Calculated properties

formula  symmetry  case  theory  remark  surface energy per unit area [J m⁻²]
FeCoSi  Pnma  (013) surface  r2SCAN  -  1.8
OsBa2H6  Fm-3m  (111) surface plane, 9.2 Å film  rVV10  doubtful: it includes the strain energy of another functional's geometry  0.5
Y2SiO5  P2_1/c  (100) surface plane, outermost layer O, subsurface YO  r2SCAN  -  0.8
Cd2Tl6Br3Cl7  Cm  (110) surface plane  r2SCAN+rVV10  -  0.3
Bi2Pb2Te2Se3  P-3m1  (0001) surface plane  r2SCAN+rVV10  -  0.1
olivine-type ZnTm2S4  -  (110) surface plane, outermost layer 2 S, subsurface ZnS2  r2SCAN  -  0.8
Cr2GeC  P6_3/mmc  (10-12) surface plane, no spin  PBEsol  -  2.0
Pt5ScSi  P4/mmm  (001) surface plane  r2SCAN  -  2.0